DFT results

| Compound | Symmetry | System | Functional | Result |
|---|---|---|---|---|
| MnSe$_8$V$_4$ | F-43m | temperature: 600 K | DFT-r2SCAN | frequency at 50% cumulative lattice thermal conductivity for 100 nm grains 48 cm⁻¹; frequency at 90% cumulative lattice thermal conductivity for 100 nm grains 88 cm⁻¹ |
| Ba$_2$GaO$_6$W | R-3m | - | r2SCAN+U | saturation magnetization 0.085 T |